r2SCAN run on Ni3Cu3In2 intermetallic (space group #47) finished: Ni 3d contribution to N(E_F) in states per eV per Ni atom = 0.42, Cu 3d contribution to N(E_F) in states per eV per Cu atom = 0.11, In 5s contribution to N(E_F) in states per eV per In atom = 0.045, In 5p contribution to N(E_F) in states per eV per In atom = 0.31
r2SCAN run on Ca5LaS6 (calcium lanthanum sulfide) (space group #12) finished: per-atom electron population of the occupied La(5d) states = 2.1, per-atom electron population of the occupied La(4f) states = 0.2, normalized first moment of the occupied La 4f projected density of states about E_F = -4.04 eV, per-atom electron population of the occupied S(3p) states = 5.2, normalized first moment of the occupied S 3p projected density of states about E_F = -4.58 eV
r2SCAN run on YFeSn3 (space group Cmmm) finished: nearest-neighbour bond length d(Fe–Sn) = 2.47 Å, nearest-neighbour bond length d(Y–Sn) = 3.35 Å
HSE06 with spin–orbit coupling run on In0.25Al0.3125Ga0.4375P/In0.4375Al0.5625P heterojunction, (001) orientation, at the in-plane lattice constant of GaAs finished: valence-band offset (In0.25Al0.3125Ga0.4375P minus In0.4375Al0.5625P) = 0.255 eV, computed energy gap of In0.25Al0.3125Ga0.4375P = 1.984 eV, computed energy gap of In0.4375Al0.5625P = 2.177 eV
r2SCAN run on Ba2Cu(PO4)2 (space group #12), calculated at 300 K finished: cubic-to-harmonic force ratio in percent at classical thermal displacements = 15, four-phonon percentage of the total scattering rate of heat-carrying phonons = 17, percentage of lattice thermal conductivity from wave-like tunnelling = 6
a learned potential run on amorphous 68.4SiO2-31.6La2O3 (mol%) finished: mass per unit volume = 4.467 g/cm3, number density n = 67.837 atoms/nm³, average cation coordination number = 5.615
r²SCAN+rVV10 shifted to the HSE06 gap run on Tl2HfO3 (thallium hafnium oxide) (space group #11) finished: long-wavelength index of refraction = 2.56, high-frequency dielectric constant ε_∞ = 6.53, refractive index at a wavelength of 589 nm = 2.93, Δn (long-wavelength limit) = 0.443, birefringence at 589 nm = 0.917, absorption threshold for vertical transitions at α = 1 μm⁻¹ = 2.40 eV
r²SCAN+rVV10 run on CmBr4 (space group #2) finished: M_tot = 0.00 μB per formula unit
r2SCAN run on TiAsSe (space group Immm), (011) surface, ending in Se over As finished: work function = 5.13 eV
r2SCAN run on SrHgRuO5 (strontium mercury ruthenium oxide) (space group #176) finished: formation energy = -1.49 eV atom⁻¹
r2SCAN run on Sc5CSe2 (space group #55) finished: computed VBM–CBM gap = 0.00 eV
r2SCAN run on HfV3CN2 (space group #44), lattice parameters set to HfNb3CN2 values finished: ⟨d_NN⟩ = 2.087 Å, d_avg (V site to first-shell neighbours) = 2.202 Å
r2SCAN run on PtAs (platinum arsenide) (space group #194) finished: shear modulus = 23 GPa, elastic modulus = 65 GPa
r²SCAN with HSE06 band edges run on grossite (CaAl4O7), V_Al, Wyckoff position 8f (0.12, 0.44, 0.74) finished: (+2/+1) double donor level above the valence band = 0.31 eV, (+2/+1) double donor level below the conduction band = 5.52 eV, (+1/0) donor level above the valence band = 1.27 eV, donor ionization energy (+1/0) = 4.56 eV, acceptor ionization energy (0/-1) = 1.59 eV, (0/-1) acceptor level below the conduction band = 4.23 eV
r2SCAN run on LaIrCuGa2 (space group P4/nmm) finished: unscreened Drude ħω_p = 4.39 eV, minimum Drude plasma frequency over polarization directions = 4.08 eV, lowest bulk plasmon energy = 13.33 eV, −ε_1/ε_2 at 633 nm = 0.17, solar absorptance of an opaque sample = 40 %, VLT (10 nm film) = 25 %
r²SCAN with the coupling to phonons run on Zr3ZnO (space group Cmcm) finished: γ (r2SCAN, with SOC correction if any) = 10.65 mJ/(mol K²)